Computed values

BaV2F6 (space group P-31m) | TM (remark: not the ground state) | net magnetic moment μ 0.67 μB/atom
BaGd2PdO5 (space group P4/mbm) | HSE03 | net magnetic moment μ 1.56 μB/atom
Pd3SbO8 (space group R-3m) | r2SCAN | net magnetic moment μ 0.07 μB/atom
Co4CuSn5 (space group P4/mmm) | r2SCAN | net magnetic moment μ 0.37 μB/atom
Gd3ZrO (space group P-4m2, no. 115) | r2SCAN+SOC | net magnetic moment μ 0.00 μB/atom
Y3Te2 (space group R-3m, no. 166) | r2SCAN+rVV10 | net magnetic moment μ 0.00 μB/atom
Mg6ZnC3 (space group Ia-3, no. 206) | r2SCAN | net magnetic moment μ 0.00 μB/atom
NaW(O2)F5 (space group Fmm2, no. 42) | r2SCAN+U+rVV10 | net magnetic moment μ 0.00 μB/atom
V3SCl7 (space group Cm, no. 8) | r2SCAN+U+rVV10 | net magnetic moment μ 0.00 μB/atom
Na2LiCeI6 (space group R3, no. 146) | r2SCAN+U | net magnetic moment μ 0.10 μB/atom
Cs2NiSe16 (space group P-4b2, no. 117) | r2SCAN+rVV10 | net magnetic moment μ 0.00 μB/atom
CuPbMg2O4 (space group Pmm2), on the lattice of CdPbMg2O4 | rev-vdW-DF2 | net magnetic moment μ 0.09 μB/atom